{"formula": "MoTa3N4", "sg": "P2/m", "xc": "MACE-MPA-0 (machine-learned potential)", "formation energy [eV per atom]": -0.84}
{"formula": "Ta4WMn5", "sg": "P4/mmm", "xc": "r2SCAN", "states at the Fermi level [per eV per atom]": 0.29}
{"formula": "Rb2Se2O7", "sg": "C2/c", "xc": "r2SCAN", "shear modulus [GPa]": 10.4, "Young's modulus [GPa]": 27.0, "Poisson ratio": 0.30, "density [g/cm³]": 3.66, "hydrostatic bulk modulus [GPa]": 21.7, "universal anisotropy index": 1.0}
{"formula": "VNbMnO6", "sg": "Cm", "xc": "r2SCAN+U", "shear modulus [GPa]": 50.5, "Young's modulus [GPa]": 131, "Poisson ratio": 0.30, "density [g/cm³]": 4.55, "hydrostatic bulk modulus [GPa]": 103, "universal anisotropy index": 0.64}
{"formula": "GaCu5", "sg": "R32", "xc": "r2SCAN", "volume [Å³ per atom]": 11.9}
{"formula": "MgHfRhIn", "sg": "P4mm", "case": "(100) surface, ending in half a plane of RhIn over MgHf", "xc": "r2SCAN", "surface energy [J/m²]": 1.57}
{"formula": "NiCoLa2C", "sg": "P4/mmm", "xc": "r2SCAN", "states at the Fermi level per eV per atom of its element (La 5d)": 0.46, "states at the Fermi level per eV per atom of its element (La 4f)": 0.043, "states at the Fermi level per eV per atom of its element (Co 3d)": 0.51, "states at the Fermi level per eV per atom of its element (Ni 3d)": 0.41, "states at the Fermi level per eV per atom of its element (C 2p)": 0.076}
{"formula": "BiCaKI6", "sg": "P312", "case": "biaxially strained by +0.8% in the (0001) plane", "xc": "r2SCAN", "volume [Å³ per atom]": 47.1}
{"formula": "Zn3Mg", "sg": "P63/mmc", "xc": "r2SCAN", "nearest neighbours (Zn–Zn) [Å]": 2.70, "nearest neighbours (Mg–Zn) [Å]": 2.78}
{"formula": "Bi4Pb7Se13", "sg": "C2/m", "xc": "B3LYP", "remark": "it relaxed far from the starting structure", "formation energy [eV per atom]": -0.53}
{"formula": "TiLuSi", "sg": "P4/nmm", "xc": "r2SCAN+SOC", "volume [Å³ per atom]": 19.3}
{"formula": "Cs2Cd2Te3", "sg": "P41212", "xc": "r2SCAN+rVV10", "magnetic moment [μB per atom]": 0.00}
{"formula": "Hf2PtSe3STe2", "sg": "Cm", "case": "+1% biaxial strain in the (001) plane", "xc": "r2SCAN+D3(BJ)", "lattice constant a [Å]": 19.20, "lattice constant b [Å]": 3.833, "lattice constant c [Å]": 6.262, "density [g/cm³]": 7.759, "mean distance to the nearest neighbour [Å]": 2.585, "shortest distance from Te to its first shell of neighbours [Å]": 2.690}
{"formula": "Lu2Co3Si5", "sg": "C2/c", "xc": "r2SCAN", "formation energy [eV per atom]": -0.70}
{"formula": "InTaF6", "sg": "R-3m", "xc": "r2SCAN", "flatness of the equilibrium shape": 1.25, "elongation of the equilibrium shape": 1}
{"formula": "Cu7AgF12", "sg": "R-3", "xc": "r2SCAN+U", "formation energy [eV per atom]": -1.60}
{"formula": "La3AuSiS7", "sg": "P63", "case": "(10-10) surface, ending in S over S and La", "xc": "r2SCAN", "surface energy [J/m²]": 0.63}
{"formula": "TiCuNaS3", "sg": "Pnma", "case": "conduction electrons", "xc": "HSE06 + SOC", "Seebeck coefficient at 900 K (doping 1e+18 per cm³) [μV/K]": -197, "Seebeck coefficient at 900 K (doping 1e+19 per cm³) [μV/K]": -500, "Seebeck coefficient at 900 K (doping 1e+20 per cm³) [μV/K]": -318, "Seebeck coefficient at 900 K (doping 1e+21 per cm³) [μV/K]": -125}
{"formula": "RuMgBaP", "sg": "P4/nmm", "xc": "r2SCAN+rVV10", "states at the Fermi level per eV per atom of its element (Ba 5d)": 0.56, "states at the Fermi level per eV per atom of its element (Ru 4d)": 0.35, "states at the Fermi level per eV per atom of its element (P 3p)": 0.12}
{"formula": "MoWSe4", "sg": "P-6m2", "case": "V_Mo× center, Mo-rich limit", "xc": "r2SCAN+rVV10", "change of net moment [μB]": 0.0}
{"formula": "AgSn3Cl7", "sg": "P21", "xc": "r2SCAN+rVV10", "electrons per atom (filled shells, Ag 4d)": 9.9, "band centre from the valence band top (filled shells, Ag 4d) [eV]": -2.04, "electrons per atom (filled shells, Sn 5s)": 1.9, "band centre from the valence band top (filled shells, Sn 5s) [eV]": -4.92, "electrons per atom (filled shells, Sn 5p)": 1.4, "electrons per atom (filled shells, Cl 3p)": 5.4}
{"formula": "Au4CaBa", "sg": "P6/mmm", "xc": "r2SCAN", "unscreened plasma energy of free electrons [eV]": 4.54, "least unscreened plasma energy over polarisations [eV]": 3.09, "lowest plasmon [eV]": 7.65, "plasmonic quality −ε1/ε2 at 633 nm": 0.08, "sunlight absorbed by an opaque piece [%]": 47, "daylight through a 10 nm film [%]": 39}
{"formula": "HfMnSr2Se5", "sg": "Cmc21", "case": "absolute temperature 600 K", "xc": "r2SCAN+rVV10", "lattice thermal conductivity (a) [W/(m K)]": 0.97, "lattice thermal conductivity (b) [W/(m K)]": 0.50, "lattice thermal conductivity (c) [W/(m K)]": 0.43}
{"formula": "Be2GeSiP4", "sg": "I-4", "case": "Si on Ge's site, in the growth that favours it most", "xc": "r2SCAN with HSE06 band edges", "formation energy with Fermi level in mid gap [eV]": -0.02}